Calculated properties

With DFT-r2SCAN, we obtain for Hf4ZrFe5 (P4/mmm) a stiffness matrix element C11 of 279 GPa, a stiffness matrix element C12 of 82.6 GPa, a stiffness matrix element C13 of 75.6 GPa, a stiffness matrix element C33 of 321 GPa, a stiffness matrix element C44 of 62.5 GPa and a stiffness matrix element C66 of 67.9 GPa.
Calculations on Tl2PaPuS4 (P2/m) with r²SCAN+rVV10 yield a DOS at EF with SOC of 0.42 per eV per atom.